First-principles data

formula, case, functional, remark, result
gallium replacing silicon at the interface between type-B CoSi2(111) and Si(111), areal density 1.95 × 10¹⁴ cm⁻², DFT (r2SCAN), the contact is strongly strained; an idealized interface; this method failed its lab check, "energy with respect to the main interfacial site when replacing Si in the silicon interior 0.73 eV; energy for Si-site substitution in the sixth atomic plane of Si with respect to the main interfacial site 0.70 eV; relative energy (Si site in the 3rd Si atomic layer vs. main interface site) 0.62 eV; energy at the substitutional site in the second Si atomic layer relative to the main interface site 0.25 eV; energy of the substitutional solute in the first atomic layer on the Si side, relative to the primary interface site 0.21 eV; energy difference ΔE for Si-site substitution in the first CoSi2 atomic layer, measured from the main interface site 0.00 eV"
Bi in place of Ge or Si at the interface of C49-TiSi2(010) on Si0.5Ge0.5(001), 1.62×10¹⁴ per cm², DFT (r2SCAN), a lone dopant may differ; an idealized interface; this method failed its lab check, "−E_seg for a dopant on the Si site in bulk C49-TiSi2, with E_seg = E(main interface site) − E(bulk) 2.93 eV"